Ga3Cr2Si (No. 65) | r²SCAN | net magnetic moment μ 0.00 μ_B/atom
neptunium disilicide (No. 15), +3% biaxial strain in the (001) plane | r²SCAN | net magnetic moment μ 0.00 μ_B/atom
YNiRh2Si2 (Imma) | r²SCAN | net magnetic moment μ 0.00 μ_B/atom
Ir9NiV2 (No. 123) | r²SCAN | net magnetic moment μ 0.00 μ_B/atom
AlBe2PN4 (No. 31) | r2SCAN+rVV10 | net magnetic moment μ 0.00 μ_B/atom
NaNpBr4 (Imma) | r2SCAN+rVV10 | net magnetic moment μ 0.00 μ_B/atom
CrK2Si3O9 (No. 1) | r²SCAN | net magnetic moment μ 0.13 μ_B/atom
SnCo16Ca3O32 (No. 160) | r2SCAN+U | net magnetic moment μ 0.00 μ_B/atom
LuMg4Ga2 (Cmmm) | r²SCAN | net magnetic moment μ 0.00 μ_B/atom
ScGe3 (No. 63) | r²SCAN | net magnetic moment μ 0.00 μ_B/atom
Eu2RhPdGa4 (Amm2) | r²SCAN | net magnetic moment μ 1.75 μ_B/atom
Hf5ZnCs2N8 (No. 10) | r²SCAN | net magnetic moment μ 0.00 μ_B/atom
Hf5H4S2 (I4/mmm) | r²SCAN | net magnetic moment μ 0.00 μ_B/atom
GaMg6Li12 (No. 148) | r2SCAN+rVV10 | net magnetic moment μ 0.00 μ_B/atom
K2Cu3Ge5O14 (P-1) | r2SCAN+U | net magnetic moment μ 0.00 μ_B/atom
vanadium monoselenide (No. 194), +1.2% biaxial strain in the (10-10) plane | HSE06 (remark: not the ground state) | net magnetic moment μ 1.50 μ_B/atom